Compound  Symmetry  Functional  Atomic volume [A^3/atom]
CsHgPo  No. 71  r2SCAN+rVV10  41.9